Simulation summary

Task: estimate the r²SCAN+rVV10 result for UBaCsSe4 (Cmcm).
Answer: mean Bader effective charge QB of Cs 0.78 e, mean Bader effective charge QB of Ba 1.54 e, mean Bader effective charge QB of U 1.96 e and mean Bader effective charge QB of Se -1.07 e

Q: What does r²SCAN give for the (1-31) surface of Ta7Hf9N24 (P-1)?
A: The γ_surf is 1.23 J/m2.

Task: estimate the r²SCAN+U+rVV10 result for Fe3Tl6Br14 (P1).
Answer: ΔEf -0.84 eV per atom

Q: What does r²SCAN give for HfThN2Se (P2_1/m)?
A: The hull distance is 44 meV atom⁻¹, the crystal binding energy relative to isolated atoms is 6.89 eV per atom, the theoretical density is 8.43 g cm⁻³ and the ΔHf (incl. SOC) is -2.003 eV per atom.